1. CsRb2As (P63/mmc): DFT-HSE06 calculated VBM–CBM gap 0.33 eV
2. C8H22I6N2Pb (P21/c): DFT-HSE06 calculated VBM–CBM gap 2.80 eV
3. Cd3Zn2Se4Te (R3m): HISS+SOC calculated VBM–CBM gap 0.74 eV
4. InMn4NiSe8 (F-43m): HSE12 (remark: doubtful) calculated VBM–CBM gap 0.00 eV
5. PbZr4S8 (R-3m): DFT-r2SCAN calculated VBM–CBM gap 0.00 eV
6. PdGeAs4 (P21/c): DFT-HSE06 calculated VBM–CBM gap 0.00 eV
7. La2Co4InGa3 (P-4m2), [001] axis strained uniaxially by -0.5%: TASK calculated VBM–CBM gap 0.00 eV
8. scheelite-type RbReO4, (100)-plane biaxial strain: +2%: GW (G₀W₀@PBE) calculated VBM–CBM gap 7.25 eV
9. ZrTiV2Pd12 (I4/mmm): DFT (LDA) calculated VBM–CBM gap 0.00 eV
10. In2B2N3Sb (Imm2): vdW-DF3-opt1 calculated VBM–CBM gap 0.00 eV
11. Tl2PtCl6 (Fm-3m): GW (G₀W₀@r2SCAN) calculated VBM–CBM gap 3.55 eV
12. Cu2BiAlOSe3 (P1): evGW0@r2SCAN calculated VBM–CBM gap 0.78 eV
13. CrFe2Ir9 (P4/mmm): DFT-r2SCAN calculated VBM–CBM gap 0.00 eV
14. InAl3P3As (Pmm2), -0.75% biaxial strain in the (001) plane: DFT-HSE06 calculated VBM–CBM gap 2.01 eV
15. YAsS4 (P-1): DFT-HSE06 calculated VBM–CBM gap 2.38 eV
16. CsK2BSe3 (Pmmn): DFT-HSE06 calculated VBM–CBM gap 3.00 eV
17. HfGeCl6 (R3): DFT-HSE06 calculated VBM–CBM gap 4.45 eV
18. C12H12Br4N2O4 (C2/c): DFT-HSE06 calculated VBM–CBM gap 4.52 eV
19. Y4Sc3S8 (C2/m): DFT-r2SCAN calculated VBM–CBM gap 0.00 eV
20. O1-NiO2 (P-3m1): DFT-HSE06 calculated VBM–CBM gap 2.49 eV
21. AlNi (C2/m), (001)-plane biaxial strain: -1.5%: MS-B86bl calculated VBM–CBM gap 0.00 eV; vs measured: unstrained AlNi (CsCl structure, Pm-3m): band gap 0 eV (metallic, no gap)
22. rock-salt AgBr (Fm-3m): DFT-HSE06 calculated VBM–CBM gap 2.04 eV; vs measured: band gap 2.7 eV (indirect)
23. K2InBiCl6 (R3): DD-RSH-CAM calculated VBM–CBM gap 4.07 eV
24. γ-TiAl (P4/mmm), [001] axis strained uniaxially by -2%: DFT-r2SCAN calculated VBM–CBM gap 0.00 eV; vs measured: unstrained TiAl (phase not stated): band gap 0 eV (metallic, no gap)